Computed values

Compound; Space group; System; Functional; Remark; Result
triclinic Mg2 Mn1 O6 Sb1; No. 1; at 300 K; r2SCAN+U; -; "50% quantile of the κ_L-weighted phonon frequency distribution for a 100 nm grain size 110 1/cm; 90% quantile of the κ_L-weighted phonon frequency distribution for a 100 nm grain size 288 1/cm"
La3Ag4Ga2; C2/m; -; DFT (r2SCAN); -; "electric field gradient V_zz at Ga 7.47 ×10²¹ V/m²; Ga quadrupolar asymmetry parameter η_Q 0.01; magnitude of e²qQ/h at the Ga site 30.9 MHz; frequency of the uppermost Ga NQR line 15.5 MHz"
trigonal Mo1 Ni1 P8; No. 163; -; DFT (r2SCAN); -; "absorptive part of the interband relative permittivity at 0.5 eV 23; absorptive part of the interband relative permittivity at 0.75 eV 25; absorptive part of the interband relative permittivity at 1 eV 34; absorptive part of the interband relative permittivity at 1.25 eV 27; absorptive part of the interband relative permittivity at 1.5 eV 28; absorptive part of the interband relative permittivity at 2 eV 22"
rhombohedral Au1 C1 Mo2; No. 160; -; PET-OMAD-S (machine-learned potential); without LO-TO splitting; maximum zone-center phonon frequency (no LO-TO splitting) 657 1/cm